rhombohedral B6 Co12 Pr1 [R-3m] by r²SCAN => unit cell volume (hexagonal axes) 566.0 Å³, number of formula units Z 3
monoclinic Co2 Fe1 Ir5 [C2/m] by r²SCAN => unit cell volume (16 atoms) 213.3 Å³, volume per atom 13.33 Å³
rhombohedral N2 Si1 Zn1 [R3m] by PBEsol+D3(BJ) => unit cell volume (hexagonal axes, Z = 3) 123.4 Å³, volume per atom 10.28 Å³
tetragonal Al4 Au4 Ba1 Zr1 [P4mm] by PBE => unit cell volume (10 atoms) 207.3 Å³
rhombohedral Li2 Mo1 N2 [R3m] by r²SCAN => unit cell volume (hexagonal axes) 136.2 Å³, number of formula units Z 3, volume per atom 9.080 Å³
tetragonal Ni1 Sc2 [I4/mcm] by PBE => unit cell volume (12 atoms) 230.5 Å³
WRhCu4 [F-43m] by SOGGA => unit cell volume 289.2 Å³, number of atoms in the cell 24
hexagonal Al1 Au1 S2 [P6₃/mmc] by mBEEF => unit cell volume 155.1 Å³, number of atoms in the cell 8
monoclinic Ga1 N8 Sc1 Y6 [P2/m] by PET-OMAD-S (machine-learned potential) => unit cell volume (16 atoms) 213.0 Å³, volume per atom 13.31 Å³
monoclinic Hg4 Se1 Te5 Zn2 [Cm] by r²SCAN => unit cell volume 769.3 Å³, number of atoms in the cell 24
monoclinic As2 Ga2 In1 Sb1 [Cm] by r²SCAN => unit cell volume (Z = 4) 642.1 Å³
Heusler Ni₂MnSb by r²SCAN => unit cell volume 219.2 Å³, number of atoms in the cell 16, volume per atom 13.70 Å³
HfNb3C2N2 [P3m1] by PBEsol => unit cell volume (8 atoms) 91.66 Å³
monoclinic Pb1 Se1 Sn1 Te1 [C2] by WC => unit cell volume 488.2 Å³, number of atoms in the cell 16
trigonal Ca2 Ga2 O2 Se3 [P-3m1] by HSE06 => unit cell volume (Z = 1) 198.9 Å³
tetragonal B2 W3 [P4/mbm] by r²SCAN => unit cell volume (10 atoms) 114.6 Å³, volume per atom 11.46 Å³
orthorhombic As3 O6 Sb1 [P2₁2₁2₁] by r2SCAN+rVV10 => unit cell volume (40 atoms) 620.0 Å³
monoclinic Al1 Ga1 In2 Sb4 [Cm] by SevenNet-l3i5+D3(BJ) (machine-learned potential) => unit cell volume 507.2 Å³, number of formula units Z 2
hexagonal Ir3 Pt3 V2 [P-6m2] by PET-MAD-S 1.6 (machine-learned potential) => unit cell volume (8 atoms) 113.4 Å³
hexagonal Au1 Zn1 [P6₃/mmc] by SevenNet-l3i5 (machine-learned potential) => unit cell volume 77.29 Å³, number of atoms in the cell 4
Ta [Fm-3m] by LDA => unit cell volume (4 atoms) 70.56 Å³
ZnSn2Se3 [Immm] by PET-OMat-S (machine-learned potential) => unit cell volume 300.9 Å³, number of formula units Z 2, volume per atom 25.07 Å³
LuFe4P12 [Im-3] by PET-OMat-S (machine-learned potential) => unit cell volume (34 atoms) 468.2 Å³
tetragonal O10 Sr4 Zr3 [I4/mmm] by MACE-MPA-0 (machine-learned potential) => unit cell volume (34 atoms) 518.8 Å³